Simulation summary

With r²SCAN+rVV10, we obtain for SrLaPS (R3m, No. 160) an energy spacing of the two uppermost valence bands of 0.00 eV. With r²SCAN+rVV10, we obtain for C18H17BrN2O2 (P2_1, No. 4) an energy spacing of the two uppermost valence bands of 0.00 eV. Calculations on Ga3ZrCl7 (Cm, No. 8) with r²SCAN+rVV10 yield an energy spacing of the two uppermost valence bands of 0.34 eV. With r²SCAN, we obtain for CuPS3 (C2/m, No. 12) an energy spacing of the two uppermost valence bands of 0.19 eV. Calculations on La7CoCl12 (R-3) with r²SCAN+rVV10 yield an energy spacing of the two uppermost valence bands of 0.00 eV. Calculations on CsDyMgCl6 (P312, No. 149) with r²SCAN+rVV10 yield an energy spacing of the two uppermost valence bands of 0.00 eV. Calculations on CsH3P2O6 (P-1, No. 2) with r²SCAN yield an energy spacing of the two uppermost valence bands of 0.27 eV. Calculations on C16H15NO2S (P-1, No. 2) with r²SCAN+rVV10 yield an energy spacing of the two uppermost valence bands of 0.17 eV.